Values from experiment

compound & method & Sommerfeld coefficient [mJ/(mol K²)] \\
\hline
Ag & experiment & 0.66 \\
Cu & experiment & 0.69 \\
SnMo6S8 (Chevrel phase, derived from jump at Tc with strong-coupling correction) & experiment & 79 \\
CeIn3 (Pm-3m, AuCu3 type, same value below and above the Néel temperature) & experiment & 140 \\
CePt2Sn2 (polycrystal, monoclinically distorted tetragonal, approximate, heavy-fermion state just above Néel temperature) & experiment & 3500 \\
YbIr2Zn20 (heavy fermion, low temperature) & experiment & 540 \\
ThNi3Al2 (polycrystal) & experiment & 15 \\
Nb0.6Ta0.4 & experiment & 6.7 \\
Mo0.6Re0.4 (Im-3m, bcc) & experiment & 4.4 \\
CeAlCu2Zn2 (P6/mmm, CaCu5 type, extrapolated to 0 K; cp/T peaks near 0.4 K) & experiment & 1400 \\
YbBiPt (F-43m, half-Heusler) & experiment & 8100 \\
Sn & experiment & 1.9 \\
TaNi2Al (Fm-3m, Heusler) & experiment & 10 \\
Ag (fcc) & experiment & 0.63 \\
V3Si (Pm-3n, A15, unirradiated, derived from upper critical field slope) & experiment & 56 \\
CePt3Si (P4mm, tetragonal P4mm, approximate, normal state) & experiment & 390 \\
Nb0.7Ta0.3 & experiment & 7 \\
Nb0.2Re0.2Zr0.2Hf0.2Ti0.2 & experiment & 5.7 \\
CeSn3 (zero field, at 0 K) & experiment & 75 \\
YbInCu4 & experiment & 50 \\
CeAl3 (magnetically ordered state) & experiment & 1300 \\
LaNi5 (from data at 1.6-4.2 K) & experiment & 34 \\
UPt3 (hexagonal) & experiment & 432 \\
Au (1 to 5 K) & experiment & 0.74 \\